crystal & symmetry & system & theory & result & experiment \\
\hline
CsKYb2P2 & P4mm & at 300 K & r²SCAN+rVV10 & lattice thermal conductivity along the a axis 1.2 W/mK; lattice thermal conductivity along the b axis 1.2 W/mK; lattice thermal conductivity along the c axis 0.50 W/mK & - \\
Ru-In compound RuIn3 & P4_2/mnm & at 600 kelvin & DFT-r2SCAN & κph 1.9 W/mK; lattice thermal conductivity κ_pure of isotopically pure material 1.9 W/mK; κph with boundary scattering for 100 nm grains 1.4 W/mK; lattice thermal diffusivity 1.1 mm²/s; constant-volume heat capacity 1.82 MJ/(m³ K); mode-heat-capacity-weighted average anharmonic linewidth as a percentage of frequency 2.6 & - \\
Cu2SnSe2S & Cmc21 & at 300 K & DFT-r2SCAN & lattice thermal conductivity along the a axis 5.2 W/mK; lattice thermal conductivity along the b axis 5.5 W/mK; lattice thermal conductivity along the c axis 6.0 W/mK & - \\
indium sulfide & Cmc2_1 & at 300 kelvin & r²SCAN+rVV10 & κph 3.2 W/mK; lattice thermal conductivity κ_pure of isotopically pure material 3.2 W/mK; κph with boundary scattering for 100 nm grains 2.0 W/mK; lattice thermal diffusivity 2.0 mm²/s; constant-volume heat capacity 1.59 MJ/(m³ K); mode-heat-capacity-weighted average anharmonic linewidth as a percentage of frequency 2.5 & - \\
Cu2MnGeS4 & I-42m & at 300 K & DFT-r2SCAN & κph 6.7 W/mK; lattice thermal conductivity κ_pure of isotopically pure material 6.8 W/mK; κph with boundary scattering for 100 nm grains 3.1 W/mK; lattice thermal diffusivity 3.4 mm²/s; constant-volume heat capacity 1.97 MJ/(m³ K); mode-heat-capacity-weighted average anharmonic linewidth as a percentage of frequency 2.6 & - \\
gold tin fluoride (Au2SnF8) & P-1 & at 300 kelvin & r²SCAN+rVV10 & lattice thermal conductivity along the a axis 2.0 W/mK; lattice thermal conductivity along the b axis 1.3 W/mK; lattice thermal conductivity along the c axis 1.7 W/mK & - \\
cesium holmium zinc telluride (CsHoZnTe3) & Cmcm & at 300 kelvin & r²SCAN+rVV10 & κph 1.2 W/mK; lattice thermal conductivity κ_pure of isotopically pure material 1.2 W/mK; κph with boundary scattering for 100 nm grains 0.93 W/mK; lattice thermal diffusivity 1.0 mm²/s; constant-volume heat capacity 1.15 MJ/(m³ K); mode-heat-capacity-weighted average anharmonic linewidth as a percentage of frequency 2.2 & - \\
nickel titanium oxide (NiTi2O5) & C2/c & at 300 kelvin & r²SCAN+U & κph 8.7 W/mK; lattice thermal conductivity κ_pure of isotopically pure material 8.7 W/mK; κph with boundary scattering for 100 nm grains 5.8 W/mK; lattice thermal diffusivity 2.9 mm²/s; constant-volume heat capacity 2.95 MJ/(m³ K); mode-heat-capacity-weighted average anharmonic linewidth as a percentage of frequency 2.3 & - \\
calcium metasilicate-walstromite & - & at 300 kelvin & DFT-r2SCAN & κph 3.0 W/mK; lattice thermal conductivity κ_pure of isotopically pure material 3.0 W/mK; κph with boundary scattering for 100 nm grains 2.4 W/mK; lattice thermal diffusivity 1.3 mm²/s; constant-volume heat capacity 2.25 MJ/(m³ K); mode-heat-capacity-weighted average anharmonic linewidth as a percentage of frequency 2.0 & thermal conductivity = 2.6 W/(m K) (wollastonite, ceramic) \\
B-type lutetium oxide & - & at 300 kelvin & DFT-r2SCAN & κph 5.0 W/mK; lattice thermal conductivity κ_pure of isotopically pure material 5.0 W/mK; κph with boundary scattering for 100 nm grains 3.4 W/mK; lattice thermal diffusivity 1.9 mm²/s; constant-volume heat capacity 2.62 MJ/(m³ K); mode-heat-capacity-weighted average anharmonic linewidth as a percentage of frequency 3.1 & Lu2O3 (Ia-3): thermal conductivity = 12.6 W/(m K) (single crystal, undoped) \\
Ba3Er2Cu2PtO10 & C2/m & at 300 K & DFT-r2SCAN & κph 3.9 W/mK; lattice thermal conductivity κ_pure of isotopically pure material 3.9 W/mK; κph with boundary scattering for 100 nm grains 2.7 W/mK; lattice thermal diffusivity 1.6 mm²/s; constant-volume heat capacity 2.43 MJ/(m³ K); mode-heat-capacity-weighted average anharmonic linewidth as a percentage of frequency 2.2 & - \\